ThOSe (P4/nmm, No. 129) was studied in PBEsol (remark: doubtful), where its low-frequency dielectric constant equals 25.

CaFeO2Br (C2/m, No. 12) was studied in r²SCAN+rVV10, where its net magnetization equals 0.0 μ_B/atom.